Computed values

hybrid DFT (HSE06) predicts that MnRuPtAl [F-43m] has a cell volume V (Z = 4) of 224.1 Å³ and a volume per atom of 14.00 Å³. DFT (r2SCAN) gives nickel tungstate (NiWO$_4$) [P2/c, monoclinic] (remark: not the ground state) a cell volume V of 127.2 Å³, a number of atoms in the cell of 12 and a volume per atom of 10.60 Å³. DFT (PBEsol) predicts that CrAu2 [I4/mmm] has a cell volume V of 97.17 Å³ and a number of atoms in the cell of 6. DFT (PBEsol) gives Pb4SeSTe2 [P4/mmm] a cell volume V of 243.7 Å³, a number of formula units Z of 1 and a volume per atom of 30.47 Å³. DFT (PBEsol) predicts that rock-salt RbH [Fm-3m] has a cell volume V of 208.2 Å³, a number of formula units Z of 4 and a volume per atom of 26.03 Å³. DFT (PBEsol) predicts that MgAu3B [Pm-3m] has a cell volume V (Z = 1) of 82.08 Å³ and a volume per atom of 16.42 Å³. r²SCAN+rVV10 predicts that Rb2Ba2Pt [R-3m] has a cell volume V (hexagonal axes, Z = 3) of 890.1 Å³ and a volume per atom of 59.34 Å³. hybrid DFT (HSE06) gives Mg$_6$MnO$_8$ [Cmcm, orthorhombic] a cell volume V (Z = 4) of 580.2 Å³ and a volume per atom of 9.670 Å³.